A Zr_Y center in YMgAlSe4 in Imma was studied in HSE06, where its (+1/0) charge transition level above the VBM equals 1.36 eV and its (+1/0) charge transition level below the CBM equals 0.03 eV.

Within r²SCAN with spin–orbit coupling, V3Co3Ga2 in Pn-3m is found to have a Co orbital moment for magnetization along the a axis of 0.029 Bohr magnetons.

Ca2Pt3AgZn4 in P-4m2 was studied in r2SCAN, where its bulk elastic modulus equals 97 GPa.

TiPd8Zn2 in C2/m was studied in r2SCAN, where its interband ε2 at 0.5 eV equals 74, its interband ε2 at 0.75 eV equals 56, its interband ε2 at 1 eV equals 51, its interband ε2 at 1.25 eV equals 43, its interband ε2 at 1.5 eV equals 41 and its interband ε2 at 2 eV equals 31.

The (0001) surface of Ba3Al3P5 in R-3c (ending in 3 Ba over 3 P) was studied in r²SCAN+rVV10, where its E_surf equals 0.85 J/m2.

Conduction-band electrons in Y3CuSiS7 in P63 was studied in r²SCAN with spin–orbit coupling, where its Seebeck coefficient (1e+18 cm⁻³ doping, 600 K) equals -605 uV/K, its Seebeck coefficient (1e+19 cm⁻³ doping, 600 K) equals -408 uV/K, its Seebeck coefficient (1e+20 cm⁻³ doping, 600 K) equals -214 uV/K and its Seebeck coefficient (1e+21 cm⁻³ doping, 600 K) equals -42 uV/K.

Y3Zr3TaN8 in R-3m was studied in r2SCAN, where its CIELAB lightness L* equals 41, its a* equals -2, its b* equals -23 and its chroma in the CIE L*a*b* colour space equals 23.

D019 MoIr3(0001) (film 8.7 angstroms in thickness) was studied in PBEsol, where its E_surf equals 2.92 J/m2.

LaFePoO6 in P-31c was studied in r²SCAN+U, where its Néel temperature equals 3.0 K, its mean-field transition temperature TMF equals 5.0 K, its Weiss constant θ equals -11 K, its bandwidth of spin-wave excitations equals 0.80 meV, its maximum magnon velocity equals 0.54 km/s and its lowest magnon velocity equals 0.22 km/s.

Within r²SCAN+U, Zn2Al3CrO8 in R-3m (600 K) is found to have a third-order anharmonic force in classically sampled thermal configurations as a percent of the harmonic force of 18, a percent 4-phonon contribution to τ⁻¹ of heat-carrying phonons of 6 and a 100 × κC/(κP + κC) of 6.

Within PBEsol, CsLiHgTe2 in Cmme is found to have a mean high-frequency relative permittivity of 5.937 and a polarization-averaged long-wavelength refractive index of 2.437.

Within r2SCAN, Pt3Cu2Ga in Cmmm is found to have a reflectivity (450 nm) of 55 %, a reflectivity (550 nm) of 55 %, a reflectivity (633 nm) of 58 % and a reflectivity (650 nm) of 59 %.